{"formula": "Sr3Ag2Fe2O5Se2", "sg": "I4/mmm", "xc": "r2SCAN", "heat capacity at constant volume (50 K) [J/(mol K)]": 95, "heat capacity at constant volume (100 K) [J/(mol K)]": 190, "heat capacity at constant volume (200 K) [J/(mol K)]": 277, "heat capacity at constant volume (298 K) [J/(mol K)]": 309, "heat capacity at constant volume (600 K) [J/(mol K)]": 337, "heat capacity at constant volume (1000 K) [J/(mol K)]": 344}